Computed values

According to r2SCAN-L, PuRh3 [Pm-3m] has a volume of the conventional unit cell of 63.95 Å³ and a number of atoms in the cell of 4. According to r²SCAN, Ca2AuGa7 [P4mm] has a volume of the conventional unit cell of 197.3 Å³ and a number of formula units Z of 1.